compound & space group & method & cell volume V [Å³] & number of formula units Z \\
\hline
AsPF$_{10}$ & P$\bar{1}$, triclinic & PBE+D3(BJ) & 161.2 & 1 \\